At the DFT (r2SCAN) level, Na₅GdMo₄O₁₆ in I4₁/a shows an elastic stiffness constant C11 of 91.2 GPa, an elastic stiffness constant C12 of 34.0 GPa, an elastic stiffness constant C13 of 40.1 GPa, an elastic stiffness constant C33 of 84.3 GPa, an elastic stiffness constant C44 of 23.7 GPa and an elastic stiffness constant C66 of 21.3 GPa.
At the DFT (r2SCAN) level, Sr₂Ag₂In₃ in C2/m shows an elastic stiffness constant C46 of -1.0 GPa.